Calculated properties

vdW-DF-cx predicts that Mg₂ScCu₃ [#123] has a formation energy from the elements of -0.1 eV per atom.
r²SCAN+rVV10 predicts that FeTe [Cmme] has a formation energy from the elements of -0.1 eV per atom.
BEEF-vdW gives TiNb₂TaSi₄ [#25] (remark: doubtful: it includes the strain energy of another functional's geometry) a formation energy from the elements of -0.3 eV per atom.
PET-OMat-S (machine-learned potential) gives UNiBi₂ [#129] (remark: not the ground state) a formation energy from the elements of -0.1 eV per atom.
r²SCAN predicts that LiMg6InS8 [Fm-3m] has a formation energy from the elements of -1.5 eV per atom.
r²SCAN predicts that HfMn₂S₆ [#164] (remark: doubtful: it includes the strain energy of another functional's geometry) has a formation energy from the elements of -1.1 eV per atom.
r²SCAN gives V₅MoCr₆ [#65] a formation energy from the elements of 0.0 eV per atom.
r²SCAN+rVV10 predicts that CsLaTe2 [R-3m] has a formation energy from the elements of -1.8 eV per atom.
r²SCAN+rVV10 gives BeCd₂ZnAs₈ [#21] a formation energy from the elements of -0.1 eV per atom.
HSE gives Zr₂InB₂ [#65] a formation energy from the elements of -0.8 eV per atom.
LAK gives RbNa2P [Fm-3m] a formation energy from the elements of -0.3 eV per atom.
r²SCAN gives ordered CuTe₀.₂S₀.₈ [#7] a formation energy from the elements of -0.2 eV per atom.
r²SCAN gives BaAgAuSn₂ [#119] a formation energy from the elements of -0.5 eV per atom.
r²SCAN+U gives Mn2(BO3)F [Pnma] a formation energy from the elements of -2.5 eV per atom.
r²SCAN predicts that Zr₃Co₈Zn [#160] has a formation energy from the elements of -0.2 eV per atom.
r²SCAN+rVV10 predicts that La₃Bi₂Te [#164] has a formation energy from the elements of -1.5 eV per atom.